Calculated properties

crystal, space group, system, functional, remark, result
Al2Se3, Cc, "Se vacancy, site 4a at 0.14 0.42 0.36, in the growth that favours it most", r2SCAN+rVV10 with HSE06 band edges, -, energy of defect formation with the Fermi level at the gap centre 0.83 eV
monoclinic SO3 (sulfur trioxide), P2_1/c, "single O ↔ S site swap, charge: 0", r2SCAN+rVV10, "ends as another defect, in which an exchanged atom lies far from the site that it was given", site-exchange energy for two neighboring atoms 6.70 eV
InGaN2(010) (Pmc2_1) [wurtzite (10-10)]/ZnO(10-10) (P6_3mc) junction, -, -, r2SCAN+rVV10 with HSE06 band edges, -, valence-band edge of the film above that of the substrate 1.02 eV; conduction-band edge of the film above that of the substrate 0.0939 eV
Sn(IO3)4, P-1, Cr on Sn's site, r2SCAN+rVV10 with HSE06 band edges, -, (3−/4−) charge transition level above the VBM 4.13 eV; (3−/4−) charge transition level below the CBM 0.08 eV
La5Au2O2, Fmmm, -, r2SCAN+rVV10, -, occupation n_2p per O atom 4.7; mean energy of the filled oxygen 2p states measured from the Fermi level -5.22 eV
monoclinic NiPt5, C2/m, -, r²SCAN, -, ⟨q_Bader⟩(Ni) 0.59 e; ⟨q_Bader⟩(Pt) -0.12 e
R-3m Ca2PI(0001) on P63/mmc WSe2(0001), -, -, r2SCAN+rVV10 with HSE06 band edges, -, valence-band edge of the film above that of the substrate -0.427 eV; conduction-band edge of the film above that of the substrate 0.482 eV
monoclinic CsSb2F7, C2/c, -, r²SCAN, -, "band gap pressure coefficient 25.7 meV/GPa; computed band-gap deformation potential dE_g/d ln V -0.43 eV; computed direct band gap deformation potential ∂E_g,dir/∂ln V -0.43 eV; hydrostatic bulk modulus 16.9 GPa"
LaZrP2, R-3m, -, r²SCAN, -, average volume of lanthanum atoms by Bader partitioning 21.4 Å^3; average volume of zirconium atoms by Bader partitioning 14.3 Å^3; average volume of phosphorus atoms by Bader partitioning 27.1 Å^3
orthorhombic TiCu5, Cmmm, -, r²SCAN, -, reflectivity at 450 nm 60 %; reflectivity at 550 nm 51 %; reflectivity at 633 nm 49 %; reflectivity at 650 nm 49 %
SrSb2Se4, Cmcm, -, r2SCAN+rVV10 shifted to the HSE06 gap, -, refractive index in the long-wavelength limit 4.17; high-frequency relative permittivity 17.4; optical constant n at 589 nm 4.43; double refraction at long wavelengths 0.671; 589 nm birefringence 0.896; photon energy at which the direct absorption coefficient reaches 1 μm⁻¹ 0.75 eV
monoclinic BiTeSe3, P2_1/m, electron transport, HSE06 + spin-orbit coupling, -, maximum PF/τ at 300 K 0.14 ×10¹⁰ W/(m K² s); maximum PF/τ at 600 K 0.17 ×10¹⁰ W/(m K² s); maximum PF/τ at 900 K 0.12 ×10¹⁰ W/(m K² s)